First-principles data

At the GGA-PBE level, ScZnAlC2 [P-4m2] shows a unit cell volume (5 atoms) of 68.04 Å³.
According to r2SCANh, Ti2Sn [P-62m] has a unit cell volume of 171.0 Å³ and a number of atoms in the cell of 9.
At the r²SCAN level, tungsten disilicide (WSi₂) [Pnma, orthorhombic] shows a unit cell volume of 169.3 Å³ and a number of formula units Z of 4.
At the r²SCAN level, Pd₄Nb₅P₄ [I4/m, tetragonal] shows a unit cell volume of 390.5 Å³ and a number of atoms in the cell of 26.
At the r²SCAN level, AlSrSiN₃ [P2₁, monoclinic] shows a unit cell volume (Z = 2) of 146.6 Å³.
At the r²SCAN level, Na2LiCe3S6 [C2/m] shows a unit cell volume (24 atoms) of 580.6 Å³.
At the r²SCAN level, TlSe-type InGaTe2 [I4/mcm] shows a unit cell volume of 494.4 Å³ and a number of formula units Z of 4.
According to r²SCAN, TaPb₂ScS₆ [Fm3̄m, cubic] has a unit cell volume of 932.1 Å³ and a number of atoms in the cell of 40.